Within r2SCAN, monoclinic In3Al2Sb3As2 [Cm] is found to have a volume of the conventional unit cell (20 atoms) of 596.8 Å³.